Calculated properties

When PbSe₂ [Pnma] is calculated with MACE-MPA-0 (machine-learned potential) (remark: doubtful: it relaxed to a cell whose proportions differ from the given one's by over 8%), the formation energy from the elements is -0.30 eV atom⁻¹.
When Ba2SrBiO6 [P21/c] is calculated with DFT-r2SCAN, the formation energy from the elements is -2.19 eV atom⁻¹.